Simulation summary

Formula  Space group  Case  Theory  Remark  Result
In₄Ru₃FeSc₄  Imm2, #44  -  r²SCAN  doubtful: a missing or small moment may come from starting with too little spin, or none  E_mix (ref. ScRuIn and ScFeIn, both I4mm) 41.31 meV/atom
FeGeTe3  Pm  -  r2SCAN+rVV10  -  average volume per atom 27 Å³/atom
Cu₂AgAu₃  P4/mmm, #123  -  PET-OMAD-S (machine-learned potential)  without LO-TO splitting  top zone-centre optical mode 196 cm^-1
ScAgGe  P-62m  -  r²SCAN  -  Sc-projected mean phonon frequency 185 cm^-1; Ag-projected mean phonon frequency 111 cm^-1; Ge-projected mean phonon frequency 167 cm^-1
zircon-type HfSiO₄  -  vacancy on the oxygen sublattice (V(O)), in the growth that favours it most  r2SCAN with HSE06 band edges  further charges may be stable  defect formation energy E^f for a mid-gap Fermi level 1.53 eV
RhAuF₅  C2/c, #15  -  r²SCAN  -  effective mass of electrons at an angle of 7° to the normal of the ab plane 5.2 m0; b-axis electron effective mass 6.0 m0; electron effective mass at 7° from the a axis 19 m0
HfZrTa2Si2  Cm  -  HSE  -  DOS near EF (about ±0.2 eV) 0.439 states/eV per atom
vysotskite (PdS)  P42/m  -  r²SCAN  -  percentage change in lattice constant a for a volume change of 1% 0.35; percentage lattice strain Δc/c at 1% volume dilatation 0.29
Pt₂CoTi₃Si₃  P3m1, #156  -  rMS-RPBEl  doubtful: the average over energy may be far from the value at the Fermi level itself, and can even change the other way  DOS near EF (about ±0.2 eV) 0.544 states/eV per atom
InZn₃Pd₄Ba₂  P4̄m2, #115  -  r²SCAN  -  hyperbolic bandwidth 0.00 eV; absorptive part ε2 of the interband dielectric function averaged from 800 to 2500 nm 39
In₄ScSrO₈  R3m, #160  -  r²SCAN  -  formation energy -2.2 eV per atom
PdCoLaP₂  P4/nmm, #129  -  r2SCAN+rVV10  -  average volume per atom 16 Å³/atom